DFT results

According to r²SCAN, the neutral lanthanum vacancy (VLa) in lanthanum tantalum oxynitride (LaTaON2) (space group #69) (in the lanthanum-rich limit) (remark: Another defect let the crystal relax to a form that is 4 meV per atom lower, so the crystal is unstable at 0 K) has a formation energy of 8.12 eV. According to r²SCAN, ordered Hf0.25Zr0.75Pd (space group #6) has a calculated band gap with spin-orbit coupling of 0.00 eV.